{"compound": "Ag3 Hf1 Na1 Te4", "space_group": "P-43m, cubic", "method": "DFT-LDA", "volume of the unit cell [Å³]": 272.1, "number of formula units Z": 1}
{"compound": "As1 Cs1 Na2 Se4", "space_group": "I-42m, tetragonal", "method": "HSE", "unit cell volume [Å³]": 523.3, "number of atoms in the cell": 16}
{"compound": "Ga4 Sm9", "space_group": "I4/m, tetragonal", "method": "r²SCAN", "volume of the conventional unit cell [Å³]": 723.3, "number of atoms in the cell": 26}
{"compound": "Au2 Ge2 Te5", "space_group": "P-3m1, trigonal", "method": "GGA-PBE", "cell volume V (9 atoms) [Å³]": 234.9}
{"compound": "Co1 F5 Rb3", "space_group": "P4/mbm, tetragonal", "method": "PBE+U", "cell volume [Å³]": 372.1, "number of atoms in the cell": 18, "volume per atom [Å³]": 20.67}
{"compound": "CaSiBr", "space_group": "P-3m1", "method": "r2SCAN+rVV10", "conventional cell volume (Z = 2) [Å³]": 155.6}
{"compound": "In2Ga3AlSb6", "space_group": "P3m1", "method": "r²SCAN", "volume of the conventional unit cell [Å³]": 372.6, "number of atoms in the cell": 12}
{"compound": "Ca1 Gd1 S1 Se1", "space_group": "P4mm, tetragonal", "method": "HSE", "remark": "not the ground state", "volume of the unit cell (Z = 2) [Å³]": 189.2}
{"compound": "ordered In0.625Ga0.375N", "space_group": "C2/m, monoclinic", "method": "r²SCAN", "unit cell volume [Å³]": 365.5, "number of atoms in the cell": 32}
{"compound": "S3 Sn2", "space_group": "R-3m, rhombohedral", "method": "vdW-DF-cx", "conventional cell volume (hexagonal axes, Z = 3) [Å³]": 340.4, "volume per atom [Å³]": 22.69}
{"compound": "As1 Cu1 S4", "space_group": "C2/m, monoclinic", "method": "r2SCAN+D3(BJ)", "unit cell volume (12 atoms) [Å³]": 218.9}
{"compound": "2H-SiC", "space_group": "P63mc", "method": "Vashishta (force field)", "unit cell volume (Z = 2) [Å³]": 40.69, "volume per atom [Å³]": 10.17}
{"compound": "La1 Mn1 O6 Sb1", "space_group": "P312, trigonal", "method": "GGA-PBEsol", "volume of the unit cell (Z = 1) [Å³]": 117.6}
{"compound": "Al1 Hf1 Pd2", "space_group": "P63/mmc, hexagonal", "method": "r²SCAN", "volume of the unit cell [Å³]": 134.6, "number of formula units Z": 2}
{"compound": "Ga1 Ta1 Tc6", "space_group": "P-6m2, hexagonal", "method": "r²SCAN", "unit cell volume (Z = 1) [Å³]": 117.5}
{"compound": "Be1 O2 Rb2", "space_group": "Ibam, orthorhombic", "method": "AM05", "unit cell volume (Z = 4) [Å³]": 357.7}